## Ga substituting for Ge at the PtGe2(100)/Ge(001) interface, 1.55×10¹⁴ per cm²
HSE results
remark: the Fermi level reaches a band edge; an idealized interface; the same calculation in r2SCAN failed its lab check
electron barrier: 0.85 eV
hole barrier: -0.10 eV